Q: What does r2SCAN meta-GGA give for Ni5(SeO3)4Br2 (space group P-1)?
A: The ΔE (1st peak − 1st inflection point) is 0.5 eV.

Q: What does r²SCAN+U give for LiLa4NiO8 (space group Cmmm)?
A: The square root of the per-axis mean-square displacement (MSD) of Li at 298 K is 0.141 Å, the square root of the per-axis mean-square displacement (MSD) of La at 298 K is 0.071 Å, the square root of the per-axis mean-square displacement (MSD) of Ni at 298 K is 0.063 Å and the square root of the per-axis mean-square displacement (MSD) of O at 298 K is 0.095 Å.

Q: What does r²SCAN+rVV10 and r²SCAN give for C8H20BNaO4 (space group P21212)?
A: The phonon frequency ω of the mode with the highest Raman intensity is 2951 cm^-1, the area percentage of the strongest Raman peak is 19, the scattering efficiency of the strongest Raman line is 70 ×10⁻⁹ per cm per sr, the differential Raman cross section per unit volume summed over all lines is 360 ×10⁻⁹ per cm per sr and the average high-frequency dielectric constant ε∞ is 2.12.

Q: What does r²SCAN+rVV10 give for a (1 1 0) slab of V5CoPt4 (space group P4/mmm) (film 7.5 angstroms in thickness)?
A: The WF is 4.89 eV.

Task: estimate the vdW-DF3-opt2 result for AsSeI (space group P21/c) (remark: it relaxed far from the starting structure).
Answer: formation energy per atom -0.17 eV/atom

Q: What does r²SCAN+rVV10 give for MgMnTe2 (space group P-4m2) (300 K)?
A: The lattice thermal conductivity κL in the a direction is 10 W/m·K, the κph ∥ b is 10 W/m·K and the lattice thermal conductivity κl in the c direction is 11 W/m·K.

Q: What does GGA-PBEsol give for HfRh2Zn (space group Fm-3m)?
A: The formation energy per atom is -0.82 eV/atom.

Q: What does r2SCAN meta-GGA give for a (1 1 1) slab of La2Cu3Ga (space group Fmmm) (terminated by 2 Cu over 2 La)?
A: The outward relaxation of surface Cu atoms relative to the slab center is -0.27 Å.

Task: estimate the r2SCAN meta-GGA result for Mn6GaGe (space group P-6m2).
Answer: interband contribution to ε2 at 0.5 eV 66, interband contribution to ε2 at 0.75 eV 49, interband contribution to ε2 at 1 eV 35, interband contribution to ε2 at 1.25 eV 27, interband contribution to ε2 at 1.5 eV 23 and interband contribution to ε2 at 2 eV 18

Task: estimate the r2SCAN meta-GGA result for Zn2GaTaN4 (space group Pmn21).
Answer: frequency of the strongest IR mode 642 cm^-1, integrated IR intensity (strongest peak) 1881 km/mol, total IR intensity 7865 km/mol and max. polar LO freq. 825 cm^-1

Task: estimate the r2SCAN meta-GGA result for Cs2CdCl2Br2 (space group I4/mmm) (remark: without LO-TO splitting).
Answer: highest-frequency Γ mode without LO–TO splitting 208 cm^-1

Q: What does r2SCAN meta-GGA give for Y3Ir7B2 (space group R-3m)?
A: The 400–700 nm absorption cross section per volume of a sphere in water in the small-particle limit is 12 μm²/μm³ and the 700–1350 nm absorption cross section per volume of a sphere in water in the small-particle limit is 3.4 μm²/μm³.

Q: What does r²SCAN+rVV10 give for Fr2RaI4 (space group C2/m)?
A: The calculated lowest direct bandgap is 3.88 eV, the calculated Eg (with SOC) is 3.61 eV and the calculated direct band gap with SOC is 3.64 eV.

Task: estimate the HLE16 result for PbNi2Br6 (space group P-31m).
Answer: hole effective mass mh* harmonically averaged over directions 2.625 mₑ and maximum local spin moment 1.279 Bohr magnetons

Task: estimate the r²SCAN+rVV10 result for single-layer tungsten disulfide on a titanium carbide (100) electrode.
Answer: unrelaxed work of separation W_sep 0.422 J m-2, equilibrium interlayer distance deq 3.196 Å, contact work function 4.661 eV and vacuum-level shift ΔE_vac upon sheet adsorption -0.044 eV

Task: estimate the r²SCAN+rVV10 result for RbBi3S5 (space group Pnma).
Answer: energy above the convex hull 0.0 meV atom⁻¹, energy of cohesion 3.33 eV/atom, calculated density 5.75 g/cm3 and SOC-corrected formation energy -0.568 eV/atom

Q: What does HSE06 hybrid DFT give for ZnTiTeO6 (space group P-31c)?
A: The ε∞ is 4.33, the refractive index is 2.08, the optical birefringence is 0.290, the normal-incidence reflectance below the band gap is 0.123 and the electronic polarisability is 12.6 Å³ per formula unit.

Task: estimate the r2SCAN meta-GGA result for MgSnCSe (space group Amm2).
Answer: formation energy per atom 0.01 eV/atom

Task: estimate the r2SCAN meta-GGA result for HfTi2AgN (space group P4/mmm).
Answer: magnon bandwidth 200 meV

Q: What does r2SCAN meta-GGA give for Ca8Ag2Bi (space group C2/m)?
A: The average net Bader charge per Ca atom is 1.07 e, the average net Bader charge per Ag atom is -3.07 e and the average net Bader charge per Bi atom is -2.43 e.

Q: What does r²SCAN+rVV10 give for C10H13N5O4 (space group P21)?
A: The energy above the convex hull is 232 meV atom⁻¹, the energy of cohesion is 4.75 eV/atom and the calculated density is 1.56 g/cm3.

Q: What does r2SCAN meta-GGA give for Ta2Cr3Ge (space group P63/mmc)?
A: The ε′(633 nm) is 2.7 and the imaginary part of the dielectric constant at a wavelength of 633 nm is 33.

Task: estimate the r²SCAN shifted to the HSE06 gap result for Ho3Tm5N8 (space group R-3m) (remark: 4f levels left out).
Answer: calculated E_onset − Eg 0.40 eV, optical absorption edge at 10 μm⁻¹ (direct transitions only) 1.52 eV, coefficient of direct absorption for 589 nm light 20 per μm and ideal solar cell efficiency for a 0.5 μm thick absorber with direct absorption only 21.1 %

Q: What does r2SCAN meta-GGA give for Y2MnCoSi2 (space group P21/m)?
A: The mean atomic volume is 18.1 Å³ per atom.